Computed values

Task: estimate the r2SCAN meta-GGA result for tetragonal BaRh<sub>2</sub>Zn<sub>2</sub> (I4/mmm).
Answer: density of states within about 0.4 eV of the Fermi energy 0.459 states/eV per atom

Task: estimate the DFT-LDA result for hexagonal V<sub>5</sub>BGe<sub>3</sub> (P6<sub>3</sub>/mcm).
Answer: density of states within about 0.4 eV of the Fermi energy 0.764 states/eV per atom

Q: What does DFT-LDA give for cubic Y<sub>6</sub>InBiCO (F-43m)?
A: The density of states within about 0.4 eV of the Fermi energy is 0.591 states/eV per atom and the energy of mixing ΔE<sub>mix</sub> (reference states: Y<sub>6</sub>InBiO<sub>2</sub> and Y<sub>6</sub>InBiC<sub>2</sub>, both in space group Fm-3m) is -23.08 meV per atom.

Q: What does HSE06 hybrid DFT give for In substituting for Si in La3CuAl3Si2 (P31m) (1 in 6)?
A: The density of states within about 0.4 eV of the Fermi energy is 0.347 states/eV per atom.

Q: What does GGA-PBEsol give for nine-layer rhombohedral BaRuO<sub>3</sub> (-3.6% strain applied along the [11-20] axis) (remark: doubtful: the average over energy may be far from the value at the Fermi level itself, and can even change the other way)?
A: The density of states within about 0.4 eV of the Fermi energy is 0.577 states/eV per atom.

Task: estimate the HSE06 hybrid DFT result for a neutral zinc-on-gold antisite (Zn<sub>Au</sub>) (14-fold site) in triclinic SrAu<sub>10</sub>Zn<sub>2</sub> (P-1) (supercell size: 26 atoms).
Answer: density of states within about 0.4 eV of the Fermi energy 0.244 states/eV per atom

Task: estimate the GGA-PBEsol result for cubic Mo<sub>2</sub>ZnO<sub>4</sub> (Fd-3m) (+1.5% strain applied along the [110] axis).
Answer: density of states within about 0.4 eV of the Fermi energy 0.495 states/eV per atom, strain energy 0.736 meV per atom and uniaxial stress (tension positive) 1.470 GPa

Q: What does r2SCAN meta-GGA give for Cd substituting for In in InAu5Sb2 (P21/m) (1 in 4)?
A: The density of states within about 0.4 eV of the Fermi energy is 0.345 states/eV per atom.